First-principles data

Compound, Symmetry, Functional, Result
Ir4Sb3AsTe4, Cm, DFT (r2SCAN), unit cell volume 542.5 Å³; number of formula units Z 2
beryllium aluminum oxide, Imma, DFT (r2SCAN), unit cell volume (56 atoms) 457.0 Å³
rock salt titanium monocarbide, -, DFT-PBEsol, unit cell volume (Z = 4) 79.13 Å³; volume per atom 9.891 Å³
VW2Si6, Immm, DFT-PBEsol, unit cell volume (Z = 2) 236.8 Å³
Ca2MnI6, P-31m, rVV10, unit cell volume 342.0 Å³; number of atoms in the cell 9
TaNF2, P21, r²SCAN+rVV10, unit cell volume 196.3 Å³; number of formula units Z 4
Bi2Ir2O7, Fd-3m, MS1, unit cell volume (Z = 8) 1113 Å³; volume per atom 12.65 Å³
zinc blende indium(III) phosphide, -, "r²SCAN+rVV10, at 300 K with vibrations", unit cell volume 205.0 Å³; number of formula units Z 4
Sb4B3N3, P321, DFT (r2SCAN), unit cell volume (Z = 1) 211.6 Å³; volume per atom 21.16 Å³
Ru4RhAl5, P4/mmm, PET-OMat-S (machine-learned potential), unit cell volume (10 atoms) 135.5 Å³; volume per atom 13.55 Å³
PbGe2O6, P321, DFT (r2SCAN), unit cell volume 287.6 Å³; number of formula units Z 3; volume per atom 10.65 Å³
Zn3Sn, R-3m, PET-OMat-S (machine-learned potential), "unit cell volume (hexagonal axes, Z = 3) 231.1 Å³; volume per atom 19.26 Å³"
YPd, Pnma, DFT (r2SCAN), unit cell volume (Z = 4) 178.2 Å³; volume per atom 22.28 Å³
Li2CaO2, P-3m1, hybrid DFT (HSE06), unit cell volume (Z = 1) 52.10 Å³; volume per atom 10.42 Å³
ZrNiAl, P-62m, DFT (r2SCAN), unit cell volume 142.6 Å³; number of formula units Z 3
V11Cu, Immm, DFT-PBEsol, unit cell volume 307.6 Å³; number of atoms in the cell 24; volume per atom 12.82 Å³
IrBi2, C2/m, SevenNet-l3i5 (machine-learned potential), unit cell volume 317.1 Å³; number of formula units Z 4
CaAuZn2Ge, I4mm, hybrid DFT (HSE06), unit cell volume (Z = 2) 197.3 Å³; volume per atom 19.73 Å³
AgBi2Te4, R-3m, DFT (r2SCAN), unit cell volume (hexagonal axes) 673.9 Å³; number of formula units Z 3
Na2ThP2, P-3m1, DFT-PBEsol, unit cell volume 120.1 Å³; number of formula units Z 1
PtCu6, R-3m, PET-OMat-S (machine-learned potential), "unit cell volume (hexagonal axes, Z = 3) 263.9 Å³"
Co2InSn2Pb, Cmmm, SevenNet-l3i5 (machine-learned potential), unit cell volume (Z = 4) 467.9 Å³
NaSrCdAlS4, Pc, DFT (r2SCAN), unit cell volume (16 atoms) 383.0 Å³; volume per atom 23.94 Å³
Mg3Sn2S2Te3, R3m, DFT (r2SCAN), "unit cell volume (hexagonal axes, 30 atoms) 761.8 Å³; volume per atom 25.39 Å³"
YScTa2Ir4P4, Pm, DFT (r2SCAN), unit cell volume 215.4 Å³; number of atoms in the cell 12
VAu6Zn, P4/mmm, MACE-MPA-0 (machine-learned potential), unit cell volume (8 atoms) 138.3 Å³
SbFeNi2O6, R3, DFT-PBE, unit cell volume (hexagonal axes) 313.4 Å³; number of formula units Z 3
In2TeN, P4/mmm, DFT (r2SCAN), unit cell volume 89.29 Å³; number of atoms in the cell 4
ordered AlP0.25As0.5Sb0.25, R3m, DFT-PBE, unit cell volume (hexagonal axes) 585.8 Å³; number of atoms in the cell 24
TaNb2Au6Ga3, Cmmm, DFT-PBEsol, unit cell volume (24 atoms) 402.3 Å³
Ti3Mn2Fe, P4/mmm, DFT-PBEsol, unit cell volume 75.84 Å³; number of atoms in the cell 6
IrTaNbO7, Cc, r²SCAN+rVV10, unit cell volume (Z = 4) 456.8 Å³